| Crystal | Space group | Theory | Result |
|---|---|---|---|
| As3B5PSb | R3m | r²SCAN | unit cell volume (hexagonal axes) 424.4 Å³; number of formula units Z 3 |
| ordered Cs0.5Rb1.5NiO2 | Amm2 | SevenNet-l3i5 (machine-learned potential) | cell volume V (20 atoms) 494.9 Å³; volume per atom 24.74 Å³ |
| AgMgSi2Sr | I-4m2 | r²SCAN | cell volume 210.5 Å³; number of atoms in the cell 10 |
| AsBrCa2 | P-6m2 | GGA-PBEsol | unit cell volume 128.7 Å³; number of formula units Z 1 |
| AuHfNi2Zr | Cmmm | r²SCAN | cell volume V 319.8 Å³; number of formula units Z 4 |
| rock-salt CaSe | - | LDA | unit cell volume (Z = 4) 195.3 Å³; volume per atom 24.41 Å³ |
| CsGe2KPd | P-6m2 | PET-OMAD-S (machine-learned potential) | unit-cell volume (Z = 1) 203.4 Å³; volume per atom 40.67 Å³ |
| In2SSe | P-6m2 | LDA | cell volume 209.0 Å³; number of formula units Z 2; volume per atom 26.13 Å³ |
| AsBiCd2Cs2 | P4mm | LDA | conventional cell volume (Z = 1) 192.1 Å³ |
| ordered BiTe0.5Se2.5 | P21/m | r2SCAN+D4 | unit-cell volume 521.1 Å³; number of atoms in the cell 16; volume per atom 32.57 Å³ |
| AlAs3Ga3N | R3m | r²SCAN | conventional cell volume (hexagonal axes) 477.6 Å³; number of formula units Z 3 |
| GaMn16Rh15Si16 | Cm | r²SCAN | conventional cell volume 1338 Å³; number of formula units Z 2 |
| Al2NI | P-6m2 | r2SCAN+rVV10 | cell volume (8 atoms) 165.4 Å³; volume per atom 20.68 Å³ |
| SSm | Fm-3m | GGA-PBE | volume of the unit cell (8 atoms) 181.8 Å³ |
| CuHfIrZr | F-43m | r²SCAN | unit cell volume 278.1 Å³; number of atoms in the cell 16 |
| AgInTe4Tl4 | I222 | r2SCAN+rVV10 | cell volume 692.4 Å³; number of atoms in the cell 20; volume per atom 34.62 Å³ |